| crystal | symmetry | functional | result |
|---|---|---|---|
| Ba2AgZn3Sn4 | P-4m2 | r²SCAN | Sn 5s PDOS per atom integrated over occupied states 1.7; normalized first moment of the occupied Sn 5s projected density of states about EF -7.22 eV; Sn 5p PDOS per atom integrated over occupied states 3.6; normalized first moment of the occupied Sn 5p projected density of states about EF -2.37 eV |
| CoPd5Te | P4/mmm | r²SCAN | Co 3d PDOS per atom integrated over occupied states 7.4; normalized first moment of the occupied Co 3d projected density of states about EF -3.08 eV; Pd 4d PDOS per atom integrated over occupied states 9.3; normalized first moment of the occupied Pd 4d projected density of states about EF -2.99 eV; Te 5s PDOS per atom integrated over occupied states 1.7; normalized first moment of the occupied Te 5s projected density of states about EF -12.84 eV |
| BaCu2SnGe | P4/nmm | r²SCAN | Ba 5p PDOS per atom integrated over occupied states 6.0; normalized first moment of the occupied Ba 5p projected density of states about EF -13.18 eV; Cu 3d PDOS per atom integrated over occupied states 9.7; normalized first moment of the occupied Cu 3d projected density of states about EF -3.03 eV; Sn 5s PDOS per atom integrated over occupied states 1.6; normalized first moment of the occupied Sn 5s projected density of states about EF -7.20 eV |
| Pd5Ag4Zn | P4/mmm | r²SCAN | Pd 4d PDOS per atom integrated over occupied states 9.5; normalized first moment of the occupied Pd 4d projected density of states about EF -2.19 eV; Ag 4d PDOS per atom integrated over occupied states 9.8; normalized first moment of the occupied Ag 4d projected density of states about EF -4.27 eV; Zn 3d PDOS per atom integrated over occupied states 10; normalized first moment of the occupied Zn 3d projected density of states about EF -7.17 eV |
| TiPdCuSn | F-43m | r²SCAN | Sn 5s PDOS per atom integrated over occupied states 1.4; normalized first moment of the occupied Sn 5s projected density of states about EF -8.98 eV; Sn 5p PDOS per atom integrated over occupied states 3.3; normalized first moment of the occupied Sn 5p projected density of states about EF -4.19 eV |
| K3Y2PuS6 | C2/m | r²SCAN+rVV10 | K 3p PDOS per atom integrated over occupied states 6.0; potassium 3p band centre (filled states only, valence band top at zero) -14.06 eV; Y 4d PDOS per atom integrated over occupied states 1.7; Pu 6d PDOS per atom integrated over occupied states 2.0; Pu 5f PDOS per atom integrated over occupied states 5.3; plutonium 5f band centre (filled states only, valence band top at zero) -0.58 eV |
| CuP4 | P2_1/c | r²SCAN | Cu 3d PDOS per atom integrated over occupied states 9.6; normalized first moment of the occupied Cu 3d projected density of states about EF -3.36 eV; P 3p PDOS per atom integrated over occupied states 3.4; normalized first moment of the occupied P 3p projected density of states about EF -4.80 eV |
| Ni4AuZn5 | P4/mmm | r²SCAN | Ni 3d PDOS per atom integrated over occupied states 9.1; normalized first moment of the occupied Ni 3d projected density of states about EF -1.86 eV; Au 5d PDOS per atom integrated over occupied states 9.8; normalized first moment of the occupied Au 5d projected density of states about EF -5.28 eV; Zn 3d PDOS per atom integrated over occupied states 10; normalized first moment of the occupied Zn 3d projected density of states about EF -7.55 eV |
| Al2S3 | R-3c | r²SCAN | Al 3p PDOS per atom integrated over occupied states 1.7; S 3p PDOS per atom integrated over occupied states 4.7; sulfur 3p band centre (filled states only, valence band top at zero) -2.60 eV |
| RhPd2Pt | P4/mmm | r²SCAN | Rh 4d PDOS per atom integrated over occupied states 8.2; normalized first moment of the occupied Rh 4d projected density of states about EF -2.42 eV; Pd 4d PDOS per atom integrated over occupied states 9.2; normalized first moment of the occupied Pd 4d projected density of states about EF -3.00 eV; Pt 5d PDOS per atom integrated over occupied states 8.9; normalized first moment of the occupied Pt 5d projected density of states about EF -3.27 eV |
| C10H14O2 | P21/c | r²SCAN+rVV10 | C 2p PDOS per atom integrated over occupied states 2.9; carbon 2p band centre (filled states only, valence band top at zero) -5.42 eV; H 1s PDOS per atom integrated over occupied states 0.7; hydrogen 1s band centre (filled states only, valence band top at zero) -5.64 eV; O 2p PDOS per atom integrated over occupied states 4.2; oxygen 2p band centre (filled states only, valence band top at zero) -4.98 eV |
| Sr2BiScO6 | P21/c | r²SCAN | Bi 6s PDOS per atom integrated over occupied states 0.9; bismuth 6s band centre (filled states only, valence band top at zero) -8.21 eV; Bi 6p PDOS per atom integrated over occupied states 1.1; bismuth 6p band centre (filled states only, valence band top at zero) -3.62 eV; Sc 3d PDOS per atom integrated over occupied states 1.2; scandium 3d band centre (filled states only, valence band top at zero) -2.06 eV |
| ScMgAuSn | Pmmm | r²SCAN | Sc 3d PDOS per atom integrated over occupied states 2.1; normalized first moment of the occupied Sc 3d projected density of states about EF -1.95 eV; Au 5d PDOS per atom integrated over occupied states 9.7; normalized first moment of the occupied Au 5d projected density of states about EF -4.93 eV; Sn 5s PDOS per atom integrated over occupied states 1.6; normalized first moment of the occupied Sn 5s projected density of states about EF -7.71 eV |
| CsKGeS3 | C2/m | r²SCAN+rVV10 | Cs 5p PDOS per atom integrated over occupied states 6.0; cesium 5p band centre (filled states only, valence band top at zero) -7.29 eV; K 3p PDOS per atom integrated over occupied states 6.0; potassium 3p band centre (filled states only, valence band top at zero) -12.72 eV; Ge 4s PDOS per atom integrated over occupied states 1.2; germanium 4s band centre (filled states only, valence band top at zero) -9.50 eV |
| Cs2PbF8 | C2/m | r²SCAN | F 2p PDOS per atom integrated over occupied states 5.4; fluorine 2p band centre (filled states only, valence band top at zero) -1.25 eV |
| K2S5 | P2_12_12_1 | r²SCAN+rVV10 | K 3p PDOS per atom integrated over occupied states 6.0; potassium 3p band centre (filled states only, valence band top at zero) -13.44 eV; S 3p PDOS per atom integrated over occupied states 4.4; sulfur 3p band centre (filled states only, valence band top at zero) -3.17 eV |
| La2YPd2AgIn3 | Amm2 | r²SCAN | In 5p PDOS per atom integrated over occupied states 2.2; normalized first moment of the occupied In 5p projected density of states about EF -2.10 eV |
| KSeO3F | P-3m1 | r²SCAN | F 2p PDOS per atom integrated over occupied states 5.5; fluorine 2p band centre (filled states only, valence band top at zero) -3.94 eV |
| NiAuSn4 | P2_1/c | r²SCAN | Sn 5p PDOS per atom integrated over occupied states 2.5; normalized first moment of the occupied Sn 5p projected density of states about EF -3.00 eV |
| La(SeO3)Cl | Pnma | r²SCAN | Cl 3p PDOS per atom integrated over occupied states 5.5; chlorine 3p band centre (filled states only, valence band top at zero) -1.00 eV; O 2p PDOS per atom integrated over occupied states 4.8; oxygen 2p band centre (filled states only, valence band top at zero) -2.14 eV |
| TmPdZn | Pnma | r²SCAN | Tm 5d PDOS per atom integrated over occupied states 2.2; normalized first moment of the occupied Tm 5d projected density of states about EF -2.53 eV; Pd 4d PDOS per atom integrated over occupied states 9.4; normalized first moment of the occupied Pd 4d projected density of states about EF -3.67 eV; Zn 3d PDOS per atom integrated over occupied states 10; normalized first moment of the occupied Zn 3d projected density of states about EF -7.36 eV |
| Hg2TeS | I-42d | r²SCAN+rVV10 | S 3p PDOS per atom integrated over occupied states 5.0; normalized first moment of the occupied S 3p projected density of states about EF -3.12 eV |
| Ti3VC2Sb2 | P3m1 | r²SCAN | Sb 5s PDOS per atom integrated over occupied states 1.6; normalized first moment of the occupied Sb 5s projected density of states about EF -10.11 eV; Sb 5p PDOS per atom integrated over occupied states 3.5; normalized first moment of the occupied Sb 5p projected density of states about EF -3.92 eV |
| Ba6GaGe2 | Immm | r²SCAN | Ge 4s PDOS per atom integrated over occupied states 1.7; normalized first moment of the occupied Ge 4s projected density of states about EF -7.24 eV; Ge 4p PDOS per atom integrated over occupied states 4.0; normalized first moment of the occupied Ge 4p projected density of states about EF -1.05 eV |